DFT results

Compound & Space group & Theory & Result \\
\hline
Nb$_3$Au$_2$ & I4/mmm, tetragonal & r2SCAN+SOC & volume of the unit cell 176.3 Å³; number of atoms in the cell 10; volume per atom 17.63 Å³ \\
Ti7Co6 & R-3m & MEAM (force field) & unit cell volume (hexagonal axes) 519.6 Å³; number of formula units Z 3 \\
A15 Nb$_3$Al & - & r2SCAN+rVV10 & cell volume V (8 atoms) 138.4 Å³ \\
InTe & P-3m1, trigonal & HSE06+D3 & volume of the unit cell 144.7 Å³; number of atoms in the cell 4 \\
TaW$_2$N$_3$ & I4/mmm, tetragonal & DFT (PBEsol) & unit cell volume 126.2 Å³; number of atoms in the cell 12; volume per atom 10.52 Å³ \\
spinel ZnCr2S4 & Fd-3m & DFT (PBEsol) & volume of the conventional unit cell (Z = 8) 964.5 Å³ \\
kiddcreekite (Cu$_6$SnWS$_8$) & - & PET-MAD-S 1.6 (machine-learned potential) & cell volume (64 atoms) 1260 Å³ \\
Y$_{10}$Sn$_3$Sb$_3$ & P-62m, hexagonal & r2SCAN+rVV10 & unit-cell volume 445.0 Å³; number of atoms in the cell 16 \\